compound & space group & case & method & remark & result \\
\hline
CdMgTe2 & Pmn21 & interstitial Cd & r²SCAN+rVV10 with HSE06 band edges & further charges may be stable & zero phonon line (hole capture at charge 0) 1.34 eV; relaxation energy (hole capture at charge 0) 0.32 eV; mean phonon energy (hole capture at charge 0) 21 meV; lower bound on the Huang Rhys factor (hole capture at charge 0) 14.9; classical barrier to nonradiative capture (hole capture at charge 0) 0.84 eV; emission peak if radiative (hole capture at charge 0) 1.03 eV \\
VW3C2Si2 & P3m1 & fixed W3TiC2Si2 cell & DFT-PBEsol & - & calculated band gap 0.00 eV \\
Ni2CoFe & I4/mmm & (001)-plane biaxial strain: +2.4% & AM05 & - & magnetic moment 1.43 μB per atom \\
GaCdZn2Sr & I4mm & - & PET-MAD-S 1.6 (machine-learned potential) & - & shear modulus (Hill average) 22.67 GPa; Young's modulus (Hill average) 59.34 GPa; elastic constant C11 96.83 GPa; elastic constant C12 15.10 GPa; elastic constant C13 42.50 GPa; elastic constant C33 71.12 GPa \\
CsSnSe3 & P-1 & electrons & r²SCAN+SOC & - & Seebeck coefficient at 900 K (doping 1e+18 per cm³) -626 μV/K; Seebeck coefficient at 900 K (doping 1e+19 per cm³) -429 μV/K; Seebeck coefficient at 900 K (doping 1e+20 per cm³) -241 μV/K; Seebeck coefficient at 900 K (doping 1e+21 per cm³) -93 μV/K \\
C substituting for Si at the NiSi2(110)/Si(110) interface & - & 0.8·10¹⁴ at./cm² & DFT-r2SCAN & another sort of site lies lower; an idealized interface; this method failed its lab check & segregation energy (from the interior of Si) -0.32 eV; segregation energy (from the interior of NiSi2) -2.77 eV; shift of the electron barrier (doped less clean) 0.02 eV \\
Cu4Mg5 & C2/m & - & DFT-r2SCAN & - & permittivity at 633 nm (ε1) -15; permittivity at 633 nm (ε2) 22 \\
FeNbW & Imma & - & DFT-PBEsol & - & lowest optical phonon at the zone centre (negative if imaginary) 30.81 cm⁻¹ \\
Li2PrCoH8 & P-3m1 & - & r²SCAN shifted to the HSE06 gap & - & refractive index at 589 nm (across c) 2.42; refractive index at 589 nm (along c) 2.44 \\
CaRbP3O9 & P-6c2 & - & r²SCAN+SOC & - & valence spin splitting 3 meV; conduction spin splitting 0.00 meV \\
amorphous Si52C48 at 2.292 g/cm³ & - & - & r²SCAN with HSE06's shift & a learned potential made the glass; this method failed a lab check: refractive index & refractive index at 633 nm 2.907 \\
Os2ErSi2 & I4/mmm & - & DFT-r2SCAN & - & electron phonon coupling lambda 0.36; three lowest branches share of lambda 31 %; superconducting temperature without 4f moments 0.13 K; superconducting temperature anisotropic without 4f moments 0.21 K; superconducting temperature by McMillan's formula without 4f moments 0.15 K; superconducting temperature by Allen and Dynes formula without 4f moments 0.15 K \\
TaRuNi4 & F-43m & - & DFT-PBEsol & - & magnetic moment 0.18 μB per atom \\
amorphous W50Zr50 & - & - & DFT-r2SCAN & a learned potential made the glass & harmonic heat capacity (500 K) 0.179 J/(g K); harmonic heat capacity (600 K) 0.180 J/(g K) \\
LaCuZnP2 & P3m1 & - & DFT-HSE06 & - & electronic permittivity 14.0; refractive index 3.74; birefringence 0.228; reflectance below the gap 0.334; electronic polarisability 18.7 Å³ per formula unit \\
LaPtGe2Sn & I4mm & - & rev-vdW-DF2 & - & elastic constant C33 115.6 GPa; elastic constant C44 11.84 GPa; Poisson's ratio (Hill average) 0.392; longitudinal speed of sound in a polycrystal 3.549 km/s; transverse speed of sound in a polycrystal 1.498 km/s; elastic Debye temperature 177.3 K \\
YLa2SbO7 & Imma & at a temperature of 300 K & DFT-r2SCAN & - & cubic forces at classical thermal displacements percent of harmonic 15; four phonon percent of heat carrying phonons scattering 14; tunnelling percent of conductivity 19 \\
NbSrO2N & P4mm & - & DFT-r2SCAN & - & field gradient Vzz (N) -3.64 ×10²¹ V/m²; field gradient's asymmetry (N) 0.00; quadrupole coupling size (N) 1.80 MHz; highest NQR line (N) 1.35 MHz \\
beta-Mn-type Al2Mo3C & - & (110) surface plane, outermost layer 2 Mo, subsurface 2 Al & DFT-r2SCAN & - & surface energy 2.23 J/m² \\
CdBaTe2 & I-4m2 & - & DFT-PBEsol & without LO-TO splitting & highest zone-center phonon 143 cm⁻¹ \\
In0.0625Ga0.9375N/In0.25Ga0.75N on In0.0625Ga0.9375N(0001) & - & - & HSE06+SOC & this method failed a lab check: barrier for holes & hole barrier from the first layer into the second -0.183 eV \\
FeN2O6 & C2/c & - & r²SCAN+U+rVV10 & - & bulk modulus 39 GPa \\
KClF6 & R-3 & - & DFT-r2SCAN & - & hole mass (in the ab plane) 9.4 m_e; hole mass (along c) 4.1 m_e \\
AlLa2Se5 & P21/m & - & r²SCAN+rVV10 & - & formation energy -1.81 eV per atom \\